First-principles data

compound, space group, theory, result
Be7P2N8, F-43m, GGA-PBE, unit cell volume (68 atoms) 502.5 Å³; volume per atom 7.390 Å³
PbGaY, P-62m, SevenNet-0 (machine-learned potential), volume of the unit cell 226.1 Å³; number of formula units Z 3
AlLiSiO4, Pc, GGA-PBE, unit cell volume (14 atoms) 167.3 Å³
rock-salt ZnO, Fm-3m, GGA-PBEsol, cell volume (8 atoms) 78.75 Å³; volume per atom 9.844 Å³
GaNa5O4, Pmmn, r²SCAN, cell volume V 279.2 Å³; number of atoms in the cell 20
Hg3S2Te, Cc, r²SCAN, unit cell volume 696.6 Å³; number of formula units Z 4
CuSn, Cmcm, r²SCAN, volume of the conventional unit cell (8 atoms) 145.9 Å³
B1 InAs, -, r²SCAN, unit cell volume (8 atoms) 183.6 Å³
NiCo2Cu, P4/mmm, optB88-vdW, unit-cell volume 44.63 Å³; number of atoms in the cell 4
Al3PAs2, I-4m2, r²SCAN, conventional cell volume (12 atoms) 264.5 Å³
GaInSc2N4, R3m, vdW-DF3-opt1, unit cell volume (hexagonal axes) 267.4 Å³; number of formula units Z 3
Ni2Ba3O6, I4/mmm, r²SCAN, unit-cell volume 328.5 Å³; number of atoms in the cell 22